{"compound": "Rb2MnPdF6", "space_group": "P4/mmm", "method": "r2SCAN+U", "highest magnetic moment on any atom [Bohr magnetons]": 4.17, "net magnetization [T]": 0.00, "energy by which FM order is favored over the best competing order [meV per magnetic atom]": -139}